{"formula": "Sc2O", "sg": "P42/mnm", "xc": "r²SCAN", "conventional cell volume [Å³]": 91.98, "number of formula units Z": 2, "volume per atom [Å³]": 15.33}
{"formula": "LiZn2GaCd", "sg": "I-4m2", "xc": "PET-MAD-S 1.6 (machine-learned potential)", "volume of the conventional unit cell [Å³]": 191.5, "number of atoms in the cell": 10}
{"formula": "tetragonal SrFe2PAs", "sg": "I4mm", "xc": "r²SCAN", "unit-cell volume (Z = 2) [Å³]": 171.6}
{"formula": "La2PO2", "sg": "I4/mmm", "xc": "PET-OMat-S (machine-learned potential)", "cell volume V (10 atoms) [Å³]": 209.2}
{"formula": "Sn3Ge2", "sg": "R3m", "xc": "optPBE-vdW", "cell volume (hexagonal axes) [Å³]": 951.3, "number of formula units Z": 6}
{"formula": "forsterite (Mg2SiO4)", "sg": "Pnma", "xc": "r²SCAN+rVV10", "cell volume V [Å³]": 285.3, "number of formula units Z": 4}
{"formula": "Mg6SeTe5", "sg": "Cmmm", "xc": "PBEsol", "cell volume V [Å³]": 597.3, "number of formula units Z": 2}
{"formula": "monoclinic LuTaS2Se2", "sg": "Pm", "xc": "PBE+D3(BJ)", "cell volume V [Å³]": 135.7, "number of atoms in the cell": 6}
{"formula": "rhombohedral MgHgO2", "sg": "R-3m", "xc": "SG4", "unit-cell volume (hexagonal axes) [Å³]": 159.9, "number of formula units Z": 3, "volume per atom [Å³]": 13.33}
{"formula": "orthorhombic K4Ag2AsP", "sg": "Amm2", "xc": "PBE", "volume of the conventional unit cell (16 atoms) [Å³]": 479.9, "volume per atom [Å³]": 30.00}
{"formula": "tetragonal Y2WO6", "sg": "I-42m", "xc": "PBE", "cell volume V [Å³]": 261.9, "number of formula units Z": 2, "volume per atom [Å³]": 14.55}
{"formula": "tetragonal La2InGe", "sg": "P4/mmm", "xc": "r²SCAN", "cell volume [Å³]": 113.4, "number of atoms in the cell": 4}
{"formula": "tetragonal ZrTa7", "sg": "P4/mmm", "xc": "SOGGA", "unit cell volume (Z = 1) [Å³]": 144.3}
{"formula": "3C-Ag", "xc": "revPBE+D3(BJ)", "unit cell volume (4 atoms) [Å³]": 66.42}
{"formula": "monoclinic ZrTi3Si4", "sg": "Pm", "xc": "PBEsol", "unit-cell volume (8 atoms) [Å³]": 122.7}
{"formula": "orthorhombic LaNi3Zn2", "sg": "Cmcm", "xc": "PBEsol", "volume of the unit cell (24 atoms) [Å³]": 375.3}
{"formula": "AgTaCu2", "sg": "P-6m2", "xc": "HSE06", "unit cell volume [Å³]": 61.44, "number of atoms in the cell": 4}
{"formula": "rhombohedral Cu4SiP", "sg": "R-3m", "xc": "PBEsol", "cell volume (hexagonal axes, 18 atoms) [Å³]": 240.7}
{"formula": "cubic perovskite PbSnO3", "xc": "MACE-MPA-0 (machine-learned potential)", "cell volume V [Å³]": 69.93, "number of atoms in the cell": 5, "volume per atom [Å³]": 13.99}
{"formula": "trigonal Al2HfS4", "sg": "P-3m1", "xc": "r²SCAN+rVV10", "unit-cell volume (Z = 1) [Å³]": 154.4}
{"formula": "orthorhombic K2Pd3Te4", "sg": "Fmmm", "xc": "PBEsol", "unit cell volume [Å³]": 1040, "number of atoms in the cell": 36, "volume per atom [Å³]": 28.90}
{"formula": "rhombohedral SrMgHf2O6", "sg": "R3", "xc": "PBE0", "unit cell volume (hexagonal axes) [Å³]": 381.9, "number of formula units Z": 3, "volume per atom [Å³]": 12.73}
{"formula": "3R-MoSSe", "xc": "MACE-MPA-0+D3(BJ) (machine-learned potential)", "volume of the conventional unit cell (hexagonal axes) [Å³]": 167.8, "number of formula units Z": 3}
{"formula": "Pt3Cd2", "sg": "C2/m", "xc": "PBEsol", "unit cell volume (10 atoms) [Å³]": 162.9, "volume per atom [Å³]": 16.29}